{"formula": "SnBeCu2Se4", "sg": "#82", "xc": "r2SCAN", "cell volume V (Z = 2) [Å³]": 345.1}